Simulation summary

At the r²SCAN level, Sr2Rh4InAs3 (#115) shows a permittivity at 633 nm (ε1) of -4.3 and a permittivity at 633 nm (ε2) of 15.
According to r²SCAN, BaCu2 (#141) has a permittivity at 633 nm (ε1) of -9.0 and a permittivity at 633 nm (ε2) of 14.
According to r²SCAN, Ni2As (Cmc21) has a permittivity at 633 nm (ε1) of -4.1 and a permittivity at 633 nm (ε2) of 22.
According to r²SCAN, Ba2Pt3AuZn4 (#115) has a permittivity at 633 nm (ε1) of -7.6 and a permittivity at 633 nm (ε2) of 14.
At the r²SCAN level, Co3PtN (#221) shows a permittivity at 633 nm (ε1) of 1.3 and a permittivity at 633 nm (ε2) of 26.
At the r²SCAN level, ZnAlCr4S8 (#216) shows a permittivity at 633 nm (ε1) of 8.9 and a permittivity at 633 nm (ε2) of 2.0.
According to r²SCAN, Y6Ga2S3 (#12) has a permittivity at 633 nm (ε1) of -0.16 and a permittivity at 633 nm (ε2) of 11.
According to r²SCAN, ordered Ba0.5Sr0.5Ga2 (#191) has a permittivity at 633 nm (ε1) of -3.1 and a permittivity at 633 nm (ε2) of 9.3.
According to r²SCAN, CaMo2Ge2C (#123) has a permittivity at 633 nm (ε1) of 3.3 and a permittivity at 633 nm (ε2) of 22.
At the r²SCAN level, MoIr2Si3 (#26) shows a permittivity at 633 nm (ε1) of 3.9 and a permittivity at 633 nm (ε2) of 14.
At the r²SCAN+rVV10 level, Rb3Ag2CdCl9 (#164) shows a permittivity at 633 nm (ε1) of 0.30 and a permittivity at 633 nm (ε2) of 0.54.
According to r²SCAN, Ni2AuAl (#123) has a permittivity at 633 nm (ε1) of -8.9 and a permittivity at 633 nm (ε2) of 15.
According to r²SCAN, Ta8Co (#139) has a permittivity at 633 nm (ε1) of -5.3 and a permittivity at 633 nm (ε2) of 24.
According to r²SCAN, Y10Ge3Bi3 (#189) has a permittivity at 633 nm (ε1) of 6.0 and a permittivity at 633 nm (ε2) of 17.
According to r²SCAN, Ca2Ir2In (C2/c) has a permittivity at 633 nm (ε1) of 5.7 and a permittivity at 633 nm (ε2) of 16.
According to r²SCAN, NbVMo3 (#63) has a permittivity at 633 nm (ε1) of -2.8 and a permittivity at 633 nm (ε2) of 30.
At the r²SCAN level, Y2Ag (Pnma) shows a permittivity at 633 nm (ε1) of -2.6 and a permittivity at 633 nm (ε2) of 15.
At the r²SCAN level, YInSi (#63) shows a permittivity at 633 nm (ε1) of -4.3 and a permittivity at 633 nm (ε2) of 18.
At the r²SCAN level, Sc2CuGa3 (Fmmm) shows a permittivity at 633 nm (ε1) of 0.52 and a permittivity at 633 nm (ε2) of 16.
At the r²SCAN+rVV10 level, La4Bi2AsP (P2/m) shows a permittivity at 633 nm (ε1) of 7.6 and a permittivity at 633 nm (ε2) of 7.4.
According to r²SCAN, NbRhPdAu (#119) has a permittivity at 633 nm (ε1) of 5.5 and a permittivity at 633 nm (ε2) of 32.
At the r²SCAN level, Y3S2 (#166) shows a permittivity at 633 nm (ε1) of -4.5 and a permittivity at 633 nm (ε2) of 11.
At the r²SCAN level, MgIn3 (#221) shows a permittivity at 633 nm (ε1) of -41 and a permittivity at 633 nm (ε2) of 16.
According to r²SCAN, Ca8MgRh2 (C2/m) has a permittivity at 633 nm (ε1) of -6.4 and a permittivity at 633 nm (ε2) of 9.8.
According to r²SCAN, protactinium diphosphide (#129) has a permittivity at 633 nm (ε1) of 13 and a permittivity at 633 nm (ε2) of 22.
At the r²SCAN level, SrRu2Sn3 (#63) shows a permittivity at 633 nm (ε1) of -0.15 and a permittivity at 633 nm (ε2) of 11.
At the r²SCAN+rVV10 level, Sr2InBiP (P21/m) shows a permittivity at 633 nm (ε1) of 7.4 and a permittivity at 633 nm (ε2) of 9.5.
At the r²SCAN level, Cu3Se2 (#113) shows a permittivity at 633 nm (ε1) of 3.2 and a permittivity at 633 nm (ε2) of 3.3.
At the r²SCAN level, HfRhPd2 (#123) shows a permittivity at 633 nm (ε1) of 22 and a permittivity at 633 nm (ε2) of 20.
At the r²SCAN level, Y3Rh2Ge3 (#63) shows a permittivity at 633 nm (ε1) of 2.3 and a permittivity at 633 nm (ε2) of 15.
According to r²SCAN, YMg7Zn5 (Imm2) has a permittivity at 633 nm (ε1) of -23 and a permittivity at 633 nm (ε2) of 31.
According to r²SCAN, Sc2ZrNi2 (#127) has a permittivity at 633 nm (ε1) of -0.54 and a permittivity at 633 nm (ε2) of 21.